First-principles data

formula  space group  theory  remark  result
Mn4FeCo7Si4  Amm2  DFT-r2SCAN  -  total spin moment 19.00 μB per formula unit
Hf2CuZnO6  R3, no. 146  DFT-r2SCAN  another spin order may be lower  magnetic moment 1.0 μB/formula unit
TiBaSiO5  Cc, no. 9  DFT-r2SCAN  -  total magnetic moment 0.00 μB per formula unit
CoCr2O7  C2  DFT-PBE  -  magnetic moment per formula unit 0.00 μB
Ni2VNb  P4/mmm, no. 123  DFT-r2SCAN  -  total magnetic moment 0.00 μB per formula unit
Al2Co4RuCr  R-3m, no. 166  optB88-vdW  another spin order may be lower  total spin moment 7.60 μB per formula unit
VBe2F6  P-1, no. 2  r²SCAN+U  -  total spin moment per formula unit 0.00 μB
IrRu3  P63/mmc, no. 194  DFT-r2SCAN  -  total spin moment 0.00 μB per formula unit